Calculated properties

## monoclinic MgCdHg2Te4 [Pm]
r2SCAN+D3(BJ)-ATM results
cell volume: 276.2 Å³
number of formula units Z: 1

## bcc rhenium
DFT (PBEsol) results
unit cell volume (2 atoms): 29.38 Å³

## orthorhombic S (sulfur) [Pbam]
PBE+D3(BJ) results
unit cell volume (4 atoms): 79.85 Å³

## V2Se3Te [P-6m2]
HSE06+D3(BJ) results
cell volume: 239.4 Å³
number of formula units Z: 2

## triclinic Y6PbGe3Si4 [P1]
DFT (r2SCAN) results
cell volume (14 atoms): 310.3 Å³
volume per atom: 22.16 Å³

## tetragonal TaNb2O6 [P42/mnm]
DFT (PBEsol) results
volume of the conventional unit cell: 211.1 Å³
number of atoms in the cell: 18

## orthorhombic HfWTi2O8 [Pmm2]
DFT (PBEsol) results
conventional cell volume (12 atoms): 207.7 Å³

## hexagonal CdIn2SiO6 [P-6m2]
SevenNet-l3i5 (machine-learned potential) results
cell volume (10 atoms): 131.7 Å³

## rhombohedral Th3PuO8 [R-3m]
DFT (r2SCAN) results
cell volume V (hexagonal axes): 514.1 Å³
number of formula units Z: 3

## tetragonal LuAsSe [P4/nmm]
rev-vdW-DF2 results
unit cell volume: 126.1 Å³
number of atoms in the cell: 6

## Nb7C2N5 [Immm]
DFT (PBEsol) results
unit cell volume: 298.4 Å³
number of atoms in the cell: 28

## tetragonal Pt3Ag2 [I4/mmm]
DFT (r2SCAN) results
unit cell volume: 159.6 Å³
number of atoms in the cell: 10

## tetragonal Sr2PdHgO4 [P4/mmm]
DFT-LDA results
volume of the conventional unit cell: 132.0 Å³
number of formula units Z: 1

## monoclinic KTlPdClBr3 [Pm]
SCAN+rVV10 results
cell volume V: 222.7 Å³
number of formula units Z: 1

## tetragonal La2ZnO4 [I4/mmm]
r2SCAN+rVV10 results
unit cell volume (14 atoms): 191.8 Å³
volume per atom: 13.70 Å³

## TiW2 [I4/mmm]
DFT (r2SCAN) results
volume of the unit cell: 95.54 Å³
number of formula units Z: 2

## trigonal Ca2FeF6 [P-3m1]
DFT (r2SCAN) results
conventional cell volume: 112.4 Å³
number of formula units Z: 1

## antifluorite rubidium sulfide
DFT (PBE) results
cell volume (Z = 4): 481.2 Å³
volume per atom: 40.10 Å³

## trigonal YLuAl2O6 [P-3m1]
MACE-MPA-0 (machine-learned potential) results
unit cell volume: 117.3 Å³
number of formula units Z: 1

## NaHf12Ru10Bi4 [P4/mmm]
DFT (r2SCAN) results
unit-cell volume (Z = 1): 541.9 Å³
volume per atom: 20.07 Å³

## L12 Pd3Cu
hybrid DFT (HSE06) results
unit cell volume: 56.94 Å³
number of atoms in the cell: 4

## cubic TiIrZn2 [F-43m]
vdW-DF results
cell volume V (Z = 4): 241.0 Å³

## CrAs2 [P63/mmc]
DFT (PBEsol) results
unit cell volume (Z = 2): 100.2 Å³

## orthorhombic VNi3P3 [Cmc21]
r2SCAN+rVV10 results
volume of the unit cell (84 atoms): 1023 Å³